First-principles data

crystal  space group  theory  result
TiSiC$_{2}$  R3m  DFT-PBEsol  conventional cell volume (hexagonal axes, 12 atoms) 139.1 Å³
CdHgAsCl  P3m1  DFT-PBE  unit cell volume (4 atoms) 127.1 Å³
BaW2O6  P-31m  DFT-PBEsol  cell volume 137.5 Å³; number of atoms in the cell 9; volume per atom 15.28 Å³
KNaBa4C12H7  P3m1  DFT-r2SCAN  conventional cell volume 372.2 Å³; number of formula units Z 1
Pb2SnZrO6  P4/mmm  DFT-PBEsol  unit cell volume 138.9 Å³; number of formula units Z 1
Sc$_{2}$Pt$_{3}$Al  R$\bar{3}$m  AM05  volume of the conventional unit cell (hexagonal axes) 298.6 Å³; number of atoms in the cell 18
Sc3SbBi2  P-3m1  HSE03+SOC  conventional cell volume (Z = 1) 158.0 Å³
TaNb$_{5}$Fe$_{2}$  I4/mmm  DFT-r2SCAN  volume of the unit cell (16 atoms) 262.8 Å³
MgCrO$_{4}$  P3$_{1}$21  DFT-r2SCAN  cell volume 291.4 Å³; number of atoms in the cell 18
Ti$_{2}$Rh  I4/mmm  optB88-vdW  cell volume V 91.99 Å³; number of formula units Z 2
Ge$_{3}$S$_{2}$Se$_{4}$  P$\bar{3}$m1  rVV10  unit cell volume (Z = 1) 203.9 Å³
Ba$_{2}$CuTe$_{3}$  P$\bar{6}$  DFT-r2SCAN  volume of the conventional unit cell (6 atoms) 291.6 Å³
CuAgHgSnSe$_{4}$  I$\bar{4}$  DFT-HSE06  unit cell volume (Z = 2) 424.2 Å³
MnAg8Cu2  C2/m  DFT-r2SCAN  unit cell volume 354.8 Å³; number of formula units Z 2; volume per atom 16.13 Å³
Mg$_{2}$HgCdSe$_{4}$  P3  DFT-HSE06  unit cell volume (24 atoms) 666.7 Å³; volume per atom 27.78 Å³
Pd$_{2}$Bi$_{3}$Se  P$\bar{3}$m1  r²SCAN+rVV10  unit cell volume 298.3 Å³; number of formula units Z 2
Sc$_{2}$S  P4/nmm  SevenNet-l3i5 (machine-learned potential)  cell volume V (6 atoms) 121.1 Å³
ScAgSe$_{2}$  P$\bar{4}$2$_{1}$m  TM  unit cell volume (Z = 2) 169.9 Å³
V$_{3}$CS$_{2}$  R$\bar{3}$m  DFT-PBEsol  unit cell volume (hexagonal axes, Z = 3) 206.8 Å³; volume per atom 11.49 Å³
HgSnAs$_{2}$  I$\bar{4}$2d  DFT-PBEsol  unit cell volume (Z = 4) 450.0 Å³; volume per atom 28.13 Å³
CsF$_{2}$  I4/mmm  DFT-r2SCAN  unit cell volume (12 atoms) 276.2 Å³
Cs6Ag3Ta2SbTe12  Fddd  r²SCAN+rVV10  unit cell volume (Z = 8) 7674 Å³
LiAcTh$_{2}$N$_{4}$  Cmcm  DFT-r2SCAN  unit-cell volume 528.6 Å³; number of atoms in the cell 32
rhombohedral BaBiO$_{3}$  -  PET-MAD-S 1.6 (machine-learned potential)  unit cell volume (hexagonal axes, Z = 6) 495.6 Å³